With revPBE0, we obtain for KNO₂ (space group No. 44) a calculated minimum direct band gap of 5.494 eV. With DD-RSH-CAM, we obtain for the V_S defect in BLi₃S₃ (space group No. 62) a double donor level (2+/+) above Ev of 2.46 eV, a double donor level (2+/+) below Ec of 2.99 eV, a donor level (+/0) above Ev of 2.51 eV, a donor level (+/0) below Ec of 2.94 eV, an acceptor level (0/−) above Ev of 5.02 eV and an acceptor level (0/−) below Ec of 0.44 eV. With r²SCAN shifted to the HSE06 gap, we obtain for BeF₄H₄LiN (space group No. 33) a static index of refraction (electronic only) of 1.35, an ε_inf of 1.82, a RI at 589 nm of 1.35, a long-wavelength birefringence of 0.004, a birefringence at 589 nm of 0.004 and a constringence of 120. With hybrid DFT (HSE06), we obtain for the La_Ba defect in rhombohedral BaO₃Ti (remark: further charges may be stable) a donor level (+/0) above Ev of 3.60 eV and a donor level (+/0) below Ec of 0.60 eV. With r²SCAN shifted to the HSE06 gap, we obtain for SrCu2F8 (space group I-4) a static index of refraction (electronic only) of 1.67, an ε_inf of 2.80, a RI at 589 nm of 1.72, a long-wavelength birefringence of 0.212, a birefringence at 589 nm of 0.240 and a constringence of 20. Calculations on AgGaMg₂Zn (space group No. 11) with DFT (r2SCAN) yield a shear elastic modulus of 24.6 GPa, an E of 65.4 GPa, a ν of 0.33, a D_calc of 5.36 g/cc, a hydrostatic bulk modulus of 63.8 GPa and a universal elastic anisotropy index of 1.5. With DFT (r2SCAN), we obtain for half-Heusler AgAsMg a ΔEf of -0.3 eV atom⁻¹. Calculations on AlOPSe₃ (space group No. 1) with MACE-MPA-0+D3(BJ) (machine-learned potential) (remark: without LO-TO splitting) yield a highest-frequency Γ mode without LO–TO splitting of 909 1/cm. Calculations on Ge₂PtZr₆ (space group No. 189) with DFT (r2SCAN) yield an energy width ΔE of the hyperbolic window of 0.00 eV and an average interband dielectric loss factor ε″ over the 800–2500 nm band of 37. With DFT (r2SCAN), we obtain for Mg2Ge2As3P (space group C2) a C46 of 3.1 GPa. With DFT-PBEsol, we obtain for GePtO4 (space group P2/m) a lowest zone-center optical phonon frequency (negative if imaginary) of 141.5 1/cm. With HSEsol, we obtain for LiInS2 (space group Pna21) a calculated Eg of 3.3 eV. In the lab, it shows a band gap of 3.56 eV (298 K).